DFT results

r²SCAN run on CuAu2Si (space group Imm2) finished: electric field gradient V_zz at Cu = -2.04 ×10²¹ V/m², magnitude of the Cu quadrupole coupling constant = 10.8 MHz, highest nuclear quadrupole resonance frequency of copper = 5.42 MHz, electric field gradient V_zz at Si = -4.26 ×10²¹ V/m², asymmetry parameter η of the Si EFG tensor = 0.90
r²SCAN run on CuK2Sb (space group Cmcm), gap: HSE06, wavelength: 589, thickness: 500 finished: calculated Kane energy at the minimum direct band gap = 0.30 eV
r²SCAN run on Zr2TiHfO2 (space group P1), at 6 GPa finished: distance from zirconium to the furthest atom in its first coordination sphere = 2.350 angstrom, relative volume variation = -3.132 %
r²SCAN run on RbFe3Te3 (space group P21/m) finished: largest atomic magnetic moment = 3.06 μB, spontaneous magnetization = 0.61 T, unsigned degree of spin polarisation at E_F = 32 %
r²SCAN run on PZT 40/60 (Pb5Zr2Ti3O15) (space group Pmm2), (010) face finished: E_surf = 0.74 J/m2
r2SCAN+rVV10 run on amorphous Si–Al–B–P–O (15.7 at.% Si, 9.6 at.% Al, 7.5 at.% B, 2.9 at.% P and 64.3 at.% O) (remark: a learned potential made the glass) finished: mass density = 2.339 g/cm^3, elastic modulus = 64.924 GPa, average coordination number of the cations = 3.837, mean bond distance = 1.615 angstrom, formation energy E_f = -2.877 eV atom⁻¹
r²SCAN run on PtY4Se3 (space group I4/mmm) finished: bulk modulus K = 75 GPa
r²SCAN run on Rh2WTi3 (space group P4/mmm) finished: formation energy = -0.60 eV atom⁻¹
r2SCAN+rVV10 run on Ta3TeBr7 (space group Cm) finished: mean Bader effective charge Q_B of Ta = 1.46 e, mean Bader effective charge Q_B of Te = -0.46 e, mean Bader effective charge Q_B of Br = -0.56 e
HSE06 run on Cs2RbH3 (space group P-3m1) finished: calculated energy band gap = 3.44 eV
r²SCAN run on AuPd14Sc (space group P4/mmm) finished: reflectivity at 450 nm = 58 %, reflectivity at 550 nm = 66 %, reflectivity at 633 nm = 69 %, reflectivity at 650 nm = 69 %
r²SCAN run on In2IrNd (space group Cmcm) finished: superconducting energy gap in the absence of 4f moments = 0.14 meV, London magnetic penetration depth with 4f moments neglected = 61 nm, ξ (no 4f moments) = 490 nm, phonon-enhanced Sommerfeld coefficient = 8.7 mJ/(K² mol of formula units), DOS at E_F summed over both spin channels = 0.60 per eV per atom, ħω_p = 4.0 eV